Computed values

| Compound | Space group | Theory | Remark | E − E(CuPt-type) [meV per atom] |
|---|---|---|---|---|
| PdAg | P-6m2 | revTPSS | doubtful: it includes the strain energy of another functional's geometry | 12.80 |